Calculated properties

Calculations on Ti2In2N in P-3m1 with r²SCAN+rVV10 yield a magnetic moment of 0.00 Bohr magnetons per atom. Calculations on Ba2PI in R-3m with r²SCAN+rVV10 yield a calculated min. direct gap of 1.45 eV. Calculations on BaPt2In2 in I4/mmm with r²SCAN yield an E_form of -0.79 eV/atom. With HSE, we obtain for TlHgAuTe2 in Pnma a calculated bandgap energy of 0.89 eV. With r²SCAN, we obtain for Zr(OH)2F2·5H2O in P2/c an electronic dielectric constant of 2.41. With HSE, we obtain for alpha-bismuth tetratitanate a static dielectric constant of 49.2. In the lab, Bi2Ti4O11 (C2/c) shows a static permittivity of 51 (microwave dielectric ceramic). Calculations on TaNbN in P4/nmm with r²SCAN yield an E_form of -0.82 eV/atom. Calculations on LaCu2 in P6/mmm with LDA yield a resistivity–mean free path product in the basal plane of 9.195 10⁻¹⁶ Ω m² and a ρ_0 × λ (∥ c) of 15.26 10⁻¹⁶ Ω m². With GGA-PBE, we obtain for trinickel silicide in Pm-3m an average v_F of 1.633 10⁵ m/s. Calculations on Li3Ir in P6/mmm with r²SCAN yield an E_form of -0.11 eV/atom. Calculations on AgSnF5 in I-4 with HSE yield a calculated min. direct gap of 3.70 eV. With vdW-DF-cx, we obtain for Ag2BrCl in P4mm an E_form of -0.34 eV/atom.